Q: What does HSE06 + spin-orbit coupling give for electron transport in triclinic Al11NO15 [P1]?
A: The peak τ-scaled power factor σS²/τ at room temperature is 2.6 ×10¹⁰ W/(m K² s), the peak τ-scaled power factor σS²/τ at 600 K is 7.2 ×10¹⁰ W/(m K² s) and the peak τ-scaled power factor σS²/τ at 900 K is 13 ×10¹⁰ W/(m K² s).